First-principles data

Within r2SCAN meta-GGA, the (001) surface of Ir6Pt2B8Br3 [P-1] is found to have a workfunction of 5.73 eV.